Computed values

r2SCAN+rVV10 gives simple cubic Bi(110) surface (space group Pm-3m, cubic) (Bi termination above Bi) an outward relaxation of surface Bi atoms relative to the slab center of 0.05 Å. BEEF-vdW gives a Ti-for-Cd substitution in cadmoselite (CdSe) (5.56% Ti) (remark: doubtful: the moment doesn't fit the electron count, so bands are partly filled on this k-mesh) a total spin magnetic moment of the cell of 1.752 μB and a largest single-site spin moment (m_max) of 1.364 μB. DFT (r2SCAN) predicts that SrMgCu (space group C2/m, monoclinic) has a ⟨V_Bader⟩(Sr) of 23.4 Å3, a ⟨V_Bader⟩(Mg) of 25.3 Å3 and a ⟨V_Bader⟩(Cu) of 32.7 Å3. r2SCAN+rVV10 shifted to the HSE06 gap predicts that YPSe3S (space group P-1, triclinic) has a n at 589 nm along the indicatrix axis 45° from the crystallographic c axis of 2.56, a refractive index at 589 nm in a direction 42° from the b axis of 2.66 and a principal refractive index at 589 nm (9° from a) of 2.78. DFT (r2SCAN) predicts that AgNbSe3 (space group Cmcm, orthorhombic) has a calculated bandgap of 0.00 eV. DFT (r2SCAN) predicts that YAg5Al7 (space group Imm2, orthorhombic) has a mean atomic volume of 17.4 Å³ per atom. HISS predicts that SnGe4S2Se3(11-20) surface (space group R3m, rhombohedral) (3.9 Å film) has a surface ionization potential of 5.56 eV. DFT (r2SCAN) gives Mg3HgO4 (space group Pmn2_1, orthorhombic) an E_hull of 128 meV per atom, a crystal binding energy relative to isolated atoms of 4.32 eV atom⁻¹, a calculated density of 5.36 g cm⁻³ and a formation energy per atom including spin-orbit coupling of -2.204 eV atom⁻¹.